tetragonal Ca4ZnO5 in I4, #79, temperature: 1500, phases: crystal by r2SCAN meta-GGA -> volume of the crystal at 1500 K from ab initio molecular dynamics 14.05 Å³ per atom